Calculated properties

Ni7Co4Fe (P-1) | r²SCAN | magnetic moment per formula unit 15.31 μB